First-principles data

PrHgTl (space group P-62m, no. 189)
functional: r2SCAN
remark: 4f moments left out
magnetic moment: 0.00 μB/formula unit

Rb₂LiNi₃F₁₂ (space group C2/m, no. 12)
functional: PBE+U
remark: another spin order may be lower
total spin moment per formula unit: 1.01 μB

ZnTa₂O₅ (space group C2/c, no. 15)
functional: r2SCAN
total magnetic moment: 0.00 μB/formula unit

Na2CoO3 (space group Cmc21)
functional: PBE
total magnetic moment: 0.00 μB per formula unit

ZrTiN (space group Imma)
functional: r2SCAN
net moment: 0.00 μB/formula unit

LaPdSi₃ (space group I4mm, no. 107)
functional: r2SCAN
net moment: 0.00 μB per formula unit

RbKMn₂F₆ (space group I-42m, no. 121)
functional: TASK
remark: not the ground state
magnetic moment per formula unit: 10.0 μB

Sc₂MgRe (space group Fm-3m, no. 225)
functional: r2SCAN
magnetic moment: 0.00 μB/formula unit